Crystal  Space group  Functional  Result
Bi$_{2}$MgS$_{4}$  No. 166  r2SCAN shifted to the HSE06 gap with spin–orbit coupling  calculated onset energy in excess of the band gap E$_{g}$ 0.12 eV; optical absorption edge at 10 μm⁻¹ (direct transitions only) 2.02 eV; direct absorption coefficient at 589 nm 12 per μm; η$_{max}$ of an ideal 0.5 μm thick solar cell (direct transitions only) 28.8 %
Cs$_{3}$Al$_{2}$P$_{3}$  No. 11  r2SCAN+rVV10 shifted to the HSE06 gap  calculated onset energy in excess of the band gap E$_{g}$ 0.32 eV; optical absorption edge at 10 μm⁻¹ (direct transitions only) 3.03 eV; direct absorption coefficient at 589 nm 0.73 per μm; η$_{max}$ of an ideal 0.5 μm thick solar cell (direct transitions only) 17.5 %
CsLuFeO$_{3}$  No. 63  r2SCAN+U shifted to the HSE06 gap  calculated onset energy in excess of the band gap E$_{g}$ 0.25 eV; optical absorption edge at 10 μm⁻¹ (direct transitions only) 3.87 eV; direct absorption coefficient at 589 nm 0.00 per μm; η$_{max}$ of an ideal 0.5 μm thick solar cell (direct transitions only) 6.6 %
CsHg2Br  P21/m  r2SCAN+rVV10 shifted to the HSE06 gap  calculated onset energy in excess of the band gap E$_{g}$ 0.76 eV; optical absorption edge at 10 μm⁻¹ (direct transitions only) 2.19 eV; direct absorption coefficient at 589 nm 0.00 per μm; η$_{max}$ of an ideal 0.5 μm thick solar cell (direct transitions only) 11.1 %
WMnLa3O6S3  P63/m, hexagonal  r2SCAN shifted to the HSE06 gap  calculated onset energy in excess of the band gap E$_{g}$ 0.02 eV; optical absorption edge at 10 μm⁻¹ (direct transitions only) 0.85 eV; direct absorption coefficient at 589 nm 10 per μm; η$_{max}$ of an ideal 0.5 μm thick solar cell (direct transitions only) 13.9 %
YGaIrO$_{6}$  No. 163  r2SCAN shifted to the HSE06 gap  calculated onset energy in excess of the band gap E$_{g}$ 0.27 eV; optical absorption edge at 10 μm⁻¹ (direct transitions only) 2.16 eV; direct absorption coefficient at 589 nm 5.4 per μm; η$_{max}$ of an ideal 0.5 μm thick solar cell (direct transitions only) 19.5 %
AgScTe$_{2}$  No. 115  r2SCAN+rVV10 shifted to the HSE06 gap  calculated onset energy in excess of the band gap E$_{g}$ 0.53 eV; optical absorption edge at 10 μm⁻¹ (direct transitions only) 2.77 eV; direct absorption coefficient at 589 nm 0.00 per μm; η$_{max}$ of an ideal 0.5 μm thick solar cell (direct transitions only) 8.4 %
C$_{19}$H$_{13}$N$_{3}$  No. 2  r2SCAN+rVV10 shifted to the HSE06 gap  calculated onset energy in excess of the band gap E$_{g}$ 0.05 eV; optical absorption edge at 10 μm⁻¹ (direct transitions only) 3.68 eV; direct absorption coefficient at 589 nm 0.00 per μm; η$_{max}$ of an ideal 0.5 μm thick solar cell (direct transitions only) 0.6 %
CsSiTe$_{3}$  No. 9  r2SCAN+rVV10 shifted to the HSE06 gap  calculated onset energy in excess of the band gap E$_{g}$ 0.11 eV; optical absorption edge at 10 μm⁻¹ (direct transitions only) 2.24 eV; direct absorption coefficient at 589 nm 5.3 per μm; η$_{max}$ of an ideal 0.5 μm thick solar cell (direct transitions only) 23.3 %
BaSrMgAsP  No. 36  r2SCAN+rVV10 shifted to the HSE06 gap  calculated onset energy in excess of the band gap E$_{g}$ 0.17 eV; optical absorption edge at 10 μm⁻¹ (direct transitions only) 2.47 eV; direct absorption coefficient at 589 nm 2.3 per μm; η$_{max}$ of an ideal 0.5 μm thick solar cell (direct transitions only) 20.0 %
Ba5Bi2  C2/c  r2SCAN+rVV10 shifted to the HSE06 gap  calculated onset energy in excess of the band gap E$_{g}$ 0.03 eV; optical absorption edge at 10 μm⁻¹ (direct transitions only) 0.58 eV; direct absorption coefficient at 589 nm 32 per μm; η$_{max}$ of an ideal 0.5 μm thick solar cell (direct transitions only) 0.6 %
La$_{5}$Re$_{2}$O$_{12}$  No. 12  r2SCAN shifted to the HSE06 gap  calculated onset energy in excess of the band gap E$_{g}$ 0.11 eV; optical absorption edge at 10 μm⁻¹ (direct transitions only) 1.25 eV; direct absorption coefficient at 589 nm 1.5 per μm; η$_{max}$ of an ideal 0.5 μm thick solar cell (direct transitions only) 16.4 %
Na$_{2}$CaRuCl$_{8}$  No. 10  r2SCAN+rVV10 shifted to the HSE06 gap  calculated onset energy in excess of the band gap E$_{g}$ 0.02 eV; optical absorption edge at 10 μm⁻¹ (direct transitions only) 2.09 eV; η$_{max}$ of an ideal 0.5 μm thick solar cell (direct transitions only) 16.1 %
CuZn$_{2}$AlSe$_{4}$  No. 121  r2SCAN shifted to the HSE06 gap  calculated onset energy in excess of the band gap E$_{g}$ 0.11 eV; optical absorption edge at 10 μm⁻¹ (direct transitions only) 3.64 eV; direct absorption coefficient at 589 nm 0.00 per μm; η$_{max}$ of an ideal 0.5 μm thick solar cell (direct transitions only) 14.9 %
SrGaIrO$_{5}$  No. 15  r2SCAN shifted to the HSE06 gap  calculated onset energy in excess of the band gap E$_{g}$ 0.02 eV; optical absorption edge at 10 μm⁻¹ (direct transitions only) 1.63 eV; η$_{max}$ of an ideal 0.5 μm thick solar cell (direct transitions only) 30.5 %
RbHgV2Br8  C2/m  r2SCAN+U+rVV10 shifted to the HSE06 gap  calculated onset energy in excess of the band gap E$_{g}$ 0.38 eV; optical absorption edge at 10 μm⁻¹ (direct transitions only) 1.53 eV; direct absorption coefficient at 589 nm 1.0 per μm; η$_{max}$ of an ideal 0.5 μm thick solar cell (direct transitions only) 12.9 %